According to r2SCAN meta-GGA, Rb6MgCl8 (Fm-3m) has a density of 2.51 g/cm³, an energy above competing phases of 26 meV/atom and a cohesive energy of 3.31 eV/atom.